Computed values

PBE+U gives PtCoO2 (space group R-3m) a unit cell volume (hexagonal axes) of 125.9 Å³ and a number of atoms in the cell of 12.
r2SCAN meta-GGA gives AlNaK₂As₂ (space group Ibam, #72) a volume of the conventional unit cell of 651.1 Å³ and a number of formula units Z of 4.
MACE-MPA-0 (machine-learned potential) gives LuSbO₄ (space group P2₁/c, #14) a unit cell volume (24 atoms) of 297.4 Å³.
r2SCAN meta-GGA gives BeMoSi (space group P4/nmm, #129) a unit-cell volume (6 atoms) of 72.96 Å³.
SCAN+rVV10 gives LaSH (space group P-6m2) a unit cell volume of 54.53 Å³ and a number of formula units Z of 1.
DFT (PBEsol) gives Sn₄GeSi₃ (space group R3m, #160) a unit-cell volume (hexagonal axes) of 651.5 Å³ and a number of formula units Z of 3.
SevenNet-0 (machine-learned potential) predicts that Al₆Cu₄NiRu (space group P2/m, #10) has a volume of the unit cell (12 atoms) of 165.6 Å³.
r2SCAN+rVV10 predicts that U₂YNa₃Se₆ (space group C2/m, #12) has a unit cell volume of 627.4 Å³ and a number of atoms in the cell of 24.
HSEsol predicts that Zn8Ge8Sb15N (space group C2) has a unit-cell volume of 1683 Å³ and a number of atoms in the cell of 64.
r2SCAN meta-GGA predicts that Hf4Ge5Te3 (space group C2/m) has a volume of the unit cell (48 atoms) of 995.5 Å³ and a volume per atom of 20.74 Å³.
DFT-LDA gives Au₅Pu (space group P6/mmm, #191) a cell volume V of 117.2 Å³, a number of formula units Z of 1 and a volume per atom of 19.53 Å³.
r2SCAN+D3(BJ) predicts that AgAuBr4 (space group C2/m) has a unit cell volume of 360.3 Å³ and a number of atoms in the cell of 12.
SevenNet-0 (machine-learned potential) predicts that Al₂RhCo (space group P4/mmm, #123) has a volume of the conventional unit cell (Z = 1) of 50.66 Å³.
SCAN gives B2 RuAl a unit-cell volume of 26.25 Å³, a number of atoms in the cell of 2 and a volume per atom of 13.13 Å³.
DFT (PBEsol) predicts that Be₂Si₂Bi₃Sb (space group C2, #5) has a unit cell volume (16 atoms) of 417.1 Å³.
HSE06 hybrid DFT gives W₂V₃Nb (space group P3m1, #156) a volume of the conventional unit cell of 88.68 Å³ and a number of atoms in the cell of 6.
r2SCAN meta-GGA predicts that Sr₃GeO₄ (space group Amm2, #38) has a cell volume of 261.8 Å³ and a number of atoms in the cell of 16.
r2SCAN+rVV10 predicts that Cs3LuI6 (space group C2) has a unit cell volume of 1127 Å³ and a number of formula units Z of 2.
r2SCAN meta-GGA predicts that WMg₂Ba₂Sb₂O₁₂ (space group C2/m, #12) has a unit cell volume of 582.5 Å³ and a number of formula units Z of 2.
DFT (PBEsol) gives rock-salt AlAs (space group Fm-3m) a cell volume V of 145.1 Å³, a number of formula units Z of 4 and a volume per atom of 18.13 Å³.
r2SCAN meta-GGA predicts that cubic perovskite NbKO₃ has a unit cell volume of 63.80 Å³, a number of atoms in the cell of 5 and a volume per atom of 12.76 Å³.
DFT (PBE) gives PdFe (space group R3̄m, #166) a cell volume (hexagonal axes, 6 atoms) of 83.75 Å³.
AM05 predicts that VGe₂ (space group P6₂22, #180) has a cell volume V (Z = 3) of 128.8 Å³ and a volume per atom of 14.31 Å³.
BLYP gives TiCu₂Ag₂S₄ (space group I4̄2m, #121) a conventional cell volume of 400.8 Å³ and a number of formula units Z of 2.